Calculated properties

According to LDA, the sodium lithium rhodium oxide NaLi2Rh3O6 [C2/m, monoclinic] (remark: doubtful: it includes the strain energy of another functional's geometry) has a formation energy of -1.45 eV/atom.
According to r²SCAN, PbO2 (lead(IV) oxide) [P-3m1, trigonal] has a density of 8.73 g/cm³, an energy above competing phases of 148 meV/atom and a cohesive energy of 3.65 eV/atom. In the lab, PbO2 (P42/mnm) shows a cohesive energy of 3.34 eV per atom (heats of formation). In the lab, PbO2 (plattnerite, P42/mnm) shows a density of 9.64 g/cm³.